1. orthorhombic gallium arsenate (C222_1): r2SCAN u_rms(Ga) along a at 298 K 0.105 angstrom, r.m.s. amplitude of vibration of gallium parallel to the b axis at 298 K 0.105 angstrom, Ga c-axis RMS displacement at 298 K 0.100 angstrom, u_rms(As) along a at 298 K 0.101 angstrom, r.m.s. amplitude of vibration of arsenic parallel to the b axis at 298 K 0.097 angstrom, As c-axis RMS displacement at 298 K 0.096 angstrom
2. orthorhombic Ca6Co(CN2)2N3 (P2_12_12): r2SCAN u_rms(C) along a at 298 K 0.087 angstrom, r.m.s. amplitude of vibration of carbon parallel to the b axis at 298 K 0.087 angstrom, C c-axis RMS displacement at 298 K 0.103 angstrom, u_rms(N) along a at 298 K 0.092 angstrom, r.m.s. amplitude of vibration of nitrogen parallel to the b axis at 298 K 0.105 angstrom, N c-axis RMS displacement at 298 K 0.107 angstrom
3. PbLa3VO8 (Cmcm): r2SCAN u_rms(V) along a at 298 K 0.078 angstrom, r.m.s. amplitude of vibration of vanadium parallel to the b axis at 298 K 0.079 angstrom, V c-axis RMS displacement at 298 K 0.075 angstrom, u_rms(O) along a at 298 K 0.104 angstrom, r.m.s. amplitude of vibration of oxygen parallel to the b axis at 298 K 0.104 angstrom, O c-axis RMS displacement at 298 K 0.099 angstrom
4. CdHPO3 (R-3): r2SCAN Cd c-axis RMS displacement at 298 K 0.094 angstrom, u_rms,⊥c(Cd, 298 K) 0.100 angstrom, H c-axis RMS displacement at 298 K 0.166 angstrom, u_rms,⊥c(H, 298 K) 0.169 angstrom, P c-axis RMS displacement at 298 K 0.090 angstrom, u_rms,⊥c(P, 298 K) 0.088 angstrom
5. trigonal ZnMnTeO6 (P-31c): r2SCAN+U Zn c-axis RMS displacement at 298 K 0.085 angstrom, u_rms,⊥c(Zn, 298 K) 0.086 angstrom, Mn c-axis RMS displacement at 298 K 0.066 angstrom, u_rms,⊥c(Mn, 298 K) 0.055 angstrom, Te c-axis RMS displacement at 298 K 0.064 angstrom, u_rms,⊥c(Te, 298 K) 0.053 angstrom
6. trigonal strontium cadmium antimonide SrCd2Sb2 (P-3m1): r2SCAN+rVV10 Sr c-axis RMS displacement at 298 K 0.114 angstrom, u_rms,⊥c(Sr, 298 K) 0.120 angstrom, Cd c-axis RMS displacement at 298 K 0.136 angstrom, u_rms,⊥c(Cd, 298 K) 0.127 angstrom, Sb c-axis RMS displacement at 298 K 0.113 angstrom, u_rms,⊥c(Sb, 298 K) 0.112 angstrom
7. dysprosium aluminate perovskite: r2SCAN u_rms(O) along a at 298 K 0.066 angstrom, r.m.s. amplitude of vibration of oxygen parallel to the b axis at 298 K 0.065 angstrom, O c-axis RMS displacement at 298 K 0.066 angstrom
8. orthorhombic Y2FeSbO7 (Imma): r2SCAN+U u_rms(Sb) along a at 298 K 0.049 angstrom, r.m.s. amplitude of vibration of antimony parallel to the b axis at 298 K 0.049 angstrom, Sb c-axis RMS displacement at 298 K 0.050 angstrom, u_rms(O) along a at 298 K 0.074 angstrom, r.m.s. amplitude of vibration of oxygen parallel to the b axis at 298 K 0.075 angstrom, O c-axis RMS displacement at 298 K 0.075 angstrom
9. monoclinic germanium arsenide (C2/m): r2SCAN+rVV10 u_rms(Ge) along a at 298 K 0.121 angstrom, r.m.s. amplitude of vibration of germanium parallel to the b axis at 298 K 0.092 angstrom, Ge c-axis RMS displacement at 298 K 0.108 angstrom, u_rms(As) along a at 298 K 0.118 angstrom, r.m.s. amplitude of vibration of arsenic parallel to the b axis at 298 K 0.097 angstrom, As c-axis RMS displacement at 298 K 0.110 angstrom
10. orthorhombic aluminum tungsten oxide AlWO4 (Cmmm): r2SCAN+U u_rms(Al) along a at 298 K 0.062 angstrom, r.m.s. amplitude of vibration of aluminum parallel to the b axis at 298 K 0.063 angstrom, Al c-axis RMS displacement at 298 K 0.058 angstrom, u_rms(W) along a at 298 K 0.046 angstrom, r.m.s. amplitude of vibration of tungsten parallel to the b axis at 298 K 0.050 angstrom, W c-axis RMS displacement at 298 K 0.066 angstrom
11. BiIn2TaO8 (Cmmm): r2SCAN u_rms(Ta) along a at 298 K 0.055 angstrom, r.m.s. amplitude of vibration of tantalum parallel to the b axis at 298 K 0.098 angstrom, Ta c-axis RMS displacement at 298 K 0.058 angstrom, u_rms(O) along a at 298 K 0.082 angstrom, r.m.s. amplitude of vibration of oxygen parallel to the b axis at 298 K 0.097 angstrom, O c-axis RMS displacement at 298 K 0.071 angstrom
12. monoclinic lithium uranium niobium oxide LiUNbO6 (P2_1/c): r2SCAN u_rms(Li) along a at 298 K 0.140 angstrom, r.m.s. amplitude of vibration of lithium parallel to the b axis at 298 K 0.135 angstrom, Li c-axis RMS displacement at 298 K 0.152 angstrom, u_rms(U) along a at 298 K 0.069 angstrom, r.m.s. amplitude of vibration of uranium parallel to the b axis at 298 K 0.059 angstrom, U c-axis RMS displacement at 298 K 0.060 angstrom
13. rhombohedral strontium dysprosium rhodium oxide Sr3DyRhO6 (R-3c): r2SCAN O c-axis RMS displacement at 298 K 0.074 angstrom, u_rms,⊥c(O, 298 K) 0.085 angstrom
14. triclinic MnIn(BO3)2 (P-1): r2SCAN+U u_rms(Mn) along a at 298 K 0.056 angstrom, r.m.s. amplitude of vibration of manganese parallel to the b axis at 298 K 0.060 angstrom, Mn c-axis RMS displacement at 298 K 0.061 angstrom, u_rms(In) along a at 298 K 0.063 angstrom, r.m.s. amplitude of vibration of indium parallel to the b axis at 298 K 0.063 angstrom, In c-axis RMS displacement at 298 K 0.066 angstrom
15. triclinic VNICl3 (P-1): r2SCAN+U+rVV10 u_rms(I) along a at 298 K 0.173 angstrom, r.m.s. amplitude of vibration of iodine parallel to the b axis at 298 K 0.129 angstrom, I c-axis RMS displacement at 298 K 0.154 angstrom, u_rms(Cl) along a at 298 K 0.145 angstrom, r.m.s. amplitude of vibration of chlorine parallel to the b axis at 298 K 0.147 angstrom, Cl c-axis RMS displacement at 298 K 0.159 angstrom
16. tetragonal lanthanum rhodium silicide LaRh2Si2 (I4/mmm): r2SCAN La c-axis RMS displacement at 298 K 0.072 angstrom, u_rms,⊥c(La, 298 K) 0.071 angstrom, Rh c-axis RMS displacement at 298 K 0.071 angstrom, u_rms,⊥c(Rh, 298 K) 0.058 angstrom, Si c-axis RMS displacement at 298 K 0.085 angstrom, u_rms,⊥c(Si, 298 K) 0.067 angstrom